Simulation summary

orthorhombic Sc2Te (Immm, no. 71) | r2SCAN | total magnetic moment 0.00 μB per formula unit
monoclinic Co2PdPtNi8 (C2/m, no. 12) | r2SCAN+rVV10 (remark: another spin order may be lower) | net magnetic moment per f.u. 10.83 μ_B
tetragonal AgCoSn (I4/mmm, no. 139) | r2SCAN (remark: another spin order may be lower) | net magnetic moment 1.27 μB/formula unit
trigonal NaGa3O2F6 (P-3m1, no. 164) | r2SCAN0 | magnetic moment 0.00 μB per formula unit
orthorhombic Fe3Co5 (Cmmm, no. 65) | r2SCAN | magnetic moment 18.23 μB/formula unit
orthorhombic CoNi4 (Immm, no. 71) | vdW-DF2 (remark: another spin order may be lower) | total magnetic moment per formula unit 4.10 μB
tetragonal V3Mn2Fe (P4/mmm, no. 123) | r2SCAN (remark: doubtful) | total spin moment 1.12 μB per formula unit
tetragonal TiBe16Si15As32 (I-4, no. 82) | r2SCANh | magnetic moment per formula unit 0.00 μB
3R-niobium disulphide | r2SCAN+rVV10 | magnetic moment per formula unit 0.00 μB
cubic Cu3PdTaTe4 (P-43m, no. 215) | r2SCAN+rVV10 | total magnetic moment 0.00 μB/formula unit
HoCo2Si2 (I4/mmm) | HSE06 (remark: other calculations of this phase find no net moment) | magnetic moment 4.06 μB/formula unit
triclinic MnGeF6 (P-1, no. 2) | r2SCAN | magnetic moment 0.00 μB/formula unit
La4Mg3Ir2 (P2/m) | r2SCAN | magnetic moment 0.00 μB per formula unit
S2O3F2 (P1) | r2SCAN+D4 | magnetic moment per formula unit 0.00 μB
monoclinic PO2Cl3 (P21, no. 4) | r2SCAN | net magnetic moment per f.u. 0.00 μ_B
Na2PdH2 (I4/mmm) | r2SCAN+rVV10 | total magnetic moment 0.00 μB per formula unit
trigonal Na3ScBr6 (P-31c, no. 163) | PBE | net magnetic moment per f.u. 0.00 μ_B
triclinic FeSi5(P2O7)6 (P-1, no. 2) | r2SCAN (remark: the magnetic order is undecided) | net magnetic moment per f.u. 4.00 μ_B
Mn2Si3Ge (Amm2) | LDA (remark: another spin order may be lower) | total magnetic moment 1.78 μB per formula unit
ZnHfN2 (P3m1) | r2SCAN | net magnetic moment per f.u. 0.00 μ_B
antiperovskite Mn3InN (Pm-3m, no. 221) | PBEsol | total magnetic moment per formula unit 3.17 μB
HfV3Ru4 (P4/mmm) | OFR2 (remark: another spin order may be lower) | net magnetic moment 2.10 μB/formula unit
Ho5Ir2O12 (C2/m) | r2SCAN (remark: 4f moments left out; the magnetic order is undecided) | magnetic moment 3.00 μB/formula unit
tetragonal Mg3PbSe (P-4m2, no. 115) | r2SCAN+rVV10 | total spin moment 0.00 μB per formula unit